DFT results

r2SCAN+rVV10 gives tetragonal GaNbO₄ (#82) a bulk modulus of 6 GPa.